{"formula": "SiGeCl4", "sg": "Pmn2_1", "case": "+2% equibiaxial strain in (100)", "xc": "HSE06+D3", "calculated direct gap E_g,dir [eV]": 2.981, "strain-induced change in total energy [meV per atom]": 0.438, "direction-averaged in-plane stress σ_ip (positive for tension) [GPa]": 0.206}
{"formula": "MgSnSi2O6", "sg": "R3", "case": "two-dimensional crystal, 2 ML", "xc": "r2SCAN+rVV10", "calculated direct gap E_g,dir [eV]": 2.942}
{"formula": "α-cristobalite GeO2", "sg": "P4_12_12", "case": "+1% uniaxial deformation along [100]", "xc": "DD-RSH-CAM", "calculated direct gap E_g,dir [eV]": 8.268, "observed": "unstrained GeO2 (rutile, P42/mnm): band gap 4.68 eV"}
{"formula": "LiBaGaP2", "sg": "C2/m", "case": "(100) surface, 10.8 Å film", "xc": "HSE06", "calculated direct gap E_g,dir [eV]": 1.221}